tetragonal CoGa5Rh4 (space group P4/mmm, #123) by DFT-r2SCAN => EFG Vzz (Co) 0.79 ×10²¹ V/m², electric field gradient asymmetry η at the cobalt nucleus 0.00, size of the Co NMR quadrupolar coupling CQ 8.01 MHz, highest-frequency Co NQR line 1.72 MHz
triclinic Cr2MoO6Si (space group P1, #1) by r2SCAN+U => EFG Vzz (Mo) 5.38 ×10²¹ V/m², electric field gradient asymmetry η at the molybdenum nucleus 0.26, size of the Mo NMR quadrupolar coupling CQ 2.86 MHz, highest-frequency Mo NQR line 0.847 MHz, EFG Vzz (Si) 1.90 ×10²¹ V/m², electric field gradient asymmetry η at the silicon nucleus 0.02